[GGA-PBE] Sr2Zn2As3 (C2/m): density = 5.14 g/cm³, energy above competing phases = -2 meV/atom, cohesive energy = 2.84 eV/atom, states at Fermi level = 0.01 per eV per atom
[r²SCAN] lanthanum calcium oxyborate (Ca4LaO(BO3)3) (Cm): density = 3.51 g/cm³, energy above competing phases = 1 meV/atom, cohesive energy = 6.51 eV/atom
[r²SCAN] TbRh2Pd2Cd3 (Pn-3m): density = 10.94 g/cm³, energy above competing phases = 24 meV/atom, states at Fermi level = 0.40 per eV per atom
[GGA-PBE] tetragonal rubidium superoxide (I4/mmm): density = 3.15 g/cm³, energy above competing phases = -64 meV/atom, cohesive energy = 3.19 eV/atom, states at Fermi level = 1.11 per eV per atom; vs experiment: RbO2 (tetragonal, I4/mmm): density 3 g/cm³ (298 K)
[GGA-PBE] Cs4AuInSn3 (Cc): density = 4.90 g/cm³, energy above competing phases = -16 meV/atom, cohesive energy = 2.30 eV/atom
[r²SCAN+rVV10] BaCuP (P213): density = 5.67 g/cm³, cohesive energy = 4.18 eV/atom
[r²SCAN] alpha-lithium gallate: density = 5.13 g/cm³, cohesive energy = 4.70 eV/atom; vs experiment: LiGaO2 (orthorhombic, class 2mm, Pna21): density 4.19 g/cm³
[r²SCAN] CaAu3Si2 (P6/mmm): density = 9.93 g/cm³, cohesive energy = 3.86 eV/atom, states at Fermi level = 0.32 per eV per atom
[PBE+U] β-manganese dioxide: density = 5.01 g/cm³; vs experiment: density 5.06 g/cm³ (pyrolusite (β), pure material)
[r²SCAN] BaZnSn2 (P4/nmm): density = 5.95 g/cm³, energy above competing phases = 176 meV/atom, cohesive energy = 2.88 eV/atom, states at Fermi level = 0.59 per eV per atom
[r²SCAN] SmNi2Sn2 (P4/nmm): density = 8.62 g/cm³, energy above competing phases = -29 meV/atom, states at Fermi level = 0.57 per eV per atom
[r²SCAN] tetragonal spinel copper chromite: density = 5.47 g/cm³, energy above competing phases = 4 meV/atom, cohesive energy = 5.13 eV/atom; vs experiment: density 5.4 g/cm³ (tetragonal spinel)
[r²SCAN] brannerite-type cadmium metavanadate: density = 4.80 g/cm³, energy above competing phases = -12 meV/atom, cohesive energy = 5.35 eV/atom; vs experiment: density 4280 kg/m³
[r²SCAN+rVV10] FePS4 (I222): density = 2.49 g/cm³, cohesive energy = 3.76 eV/atom
[r²SCAN+rVV10] PdTeS (P-1): density = 7.08 g/cm³, cohesive energy = 3.64 eV/atom, states at Fermi level = 0.242 per eV per atom
[r²SCAN] Li2FeN2 (Ibam): density = 3.21 g/cm³, energy above competing phases = 38 meV/atom, cohesive energy = 3.91 eV/atom, states at Fermi level = 0.05 per eV per atom
[r²SCAN] NaY(TeO3)2 (P21/c): density = 5.03 g/cm³, energy above competing phases = 24 meV/atom, cohesive energy = 4.66 eV/atom
[r²SCAN] CsBa2Ta3O10 (P4/mmm): density = 7.38 g/cm³, energy above competing phases = -6 meV/atom, cohesive energy = 6.74 eV/atom
[r²SCAN] ordered K0.2Li0.8Br (I-4): density = 2.72 g/cm³, energy above competing phases = 41 meV/atom, cohesive energy = 3.13 eV/atom
[r²SCAN+rVV10] NaZn2InS4 (R-3m): density = 4.09 g/cm³, energy above competing phases = 29 meV/atom, cohesive energy = 3.45 eV/atom
[r²SCAN] Li2ThP2 (P-3m1): density = 4.92 g/cm³, energy above competing phases = -44 meV/atom, cohesive energy = 4.40 eV/atom
[r²SCAN] K8Fe3S8 (C2): density = 2.33 g/cm³, energy above competing phases = 16 meV/atom, cohesive energy = 3.51 eV/atom
[r²SCAN] Co2TaGa (Fm-3m): density = 11.85 g/cm³, cohesive energy = 5.43 eV/atom, states at Fermi level = 0.18 per eV per atom
[r²SCAN] Ir2FeAl (Fm-3m): density = 14.34 g/cm³, energy above competing phases = 6 meV/atom, cohesive energy = 6.24 eV/atom, states at Fermi level = 0.50 per eV per atom